Calculations on amorphous W78Ti22 with r2SCAN (remark: a learned potential made the glass; some cells are partly ordered) yield a material density of 15.5 g/cm3.
Calculations on cubic Nd6PrSe8 (space group Fm-3m) with r2SCAN+rVV10 yield a D_calc of 6.50 g/cm3, an energy relative to competing phases of 2 meV/atom and a D(E_F) of 0.35 per eV per atom.
With r2SCAN, we obtain for orthorhombic Sn2FeZr (space group Pbam) a D_calc of 8.14 g/cm3, an energy relative to competing phases of 86 meV/atom, an atomization energy per atom of 4.46 eV per atom and a D(E_F) of 0.43 per eV per atom.
With r2SCAN, we obtain for trigonal TaB6 (space group P-3m1) a D_calc of 7.00 g/cm3, an energy relative to competing phases of 154 meV/atom, an atomization energy per atom of 6.63 eV per atom and a D(E_F) of 0.18 per eV per atom.